PET-MAD-S 1.6 (machine-learned potential) run on Na2In2S3Se in C2, on the lattice of Ag2In2S3Se finished: min. optical phonon freq. at Γ (imag. as negative) = 41.81 cm^-1
r2SCAN run on γ-TaNO, under uniaxial strain of -3% in the [001] direction finished: min. optical phonon freq. at Γ (imag. as negative) = 56.61 cm^-1, mean electronic dielectric constant ε_∞ = 6.763, long-wavelength refractive index n_∞ averaged over polarisation directions = 2.601
PET-OMat-S (machine-learned potential) run on CsOsF6 in R-3, +1.5% uniaxial strain along [1-100] finished: min. optical phonon freq. at Γ (imag. as negative) = 42.88 cm^-1
MACE-MPA-0 (machine-learned potential) run on PdNiIn₂ in Fm3̄m, no. 225 finished: min. optical phonon freq. at Γ (imag. as negative) = 95.51 cm^-1